Compound & Symmetry & System & Functional & Result \\
\hline
Al11O15N & P1 & C_N & r2SCAN with HSE06 band edges & zero phonon line (hole capture at charge -1) 3.29 eV; relaxation energy (hole capture at charge -1) 1.23 eV; mean phonon energy (hole capture at charge -1) 83 meV; lower bound on the Huang Rhys factor (hole capture at charge -1) 14.7; classical barrier to nonradiative capture (hole capture at charge -1) 0.87 eV; emission peak if radiative (hole capture at charge -1) 2.06 eV \\
TaNbSe & P4/nmm & - & optB86b-vdW & density of states within about 0.4 eV of the Fermi level 0.591 states/eV per atom \\